vdW-DF3-opt1 gives ScNbN2 in R3m (remark: doubtful: the gap is so narrow that the bands may be crossed or inverted) a calculated band gap E_g of 0.09 eV.
MS0 predicts that rhombohedral Pd3 Pt5 in R-3m, rhombohedral has a DOS within ~0.2 eV of E_F of 1.675 states/eV per atom.